Calculated properties

Q: What does PBEsol give for Sc2InN3 in C2/c?
A: The volume of the conventional unit cell is 279.1 Å³ and the number of atoms in the cell is 24.

Task: estimate the r2SCAN result for tetragonal LiLaCuGe$_{2}$ (lithium lanthanum copper germanide) in I$\bar{4}$m2, no. 119.
Answer: unit cell volume 186.8 Å³ and number of formula units Z 2

Q: What does r2SCAN give for tetragonal Pt$_{5}$SiH$_{2}$ in P4/mmm, no. 123?
A: The unit cell volume (Z = 1) is 105.4 Å³.

Task: estimate the HSE06 result for SbTlF6 in R-3.
Answer: unit-cell volume (hexagonal axes, Z = 3) 627.9 Å³ and volume per atom 26.16 Å³

Task: estimate the r2SCAN result for LaPd4Zn in Cmmm.
Answer: conventional cell volume (Z = 2) 217.0 Å³ and volume per atom 18.08 Å³

Task: estimate the PBEsol result for monoclinic Nb$_{3}$WIr$_{4}$Si$_{4}$ (niobium tungsten iridium silicide) in Pm, no. 6.
Answer: cell volume V (Z = 1) 173.6 Å³

Q: What does PET-OMat-S (machine-learned potential) give for monoclinic Sr$_{2}$Ag$_{3}$In intermetallic in Cm, no. 8?
A: The volume of the conventional unit cell (12 atoms) is 328.4 Å³.

Task: estimate the PBEsol result for tetragonal Pt$_{4}$Pd$_{6}$LiAg intermetallic in I4/mmm, no. 139.
Answer: unit cell volume 352.7 Å³ and number of formula units Z 2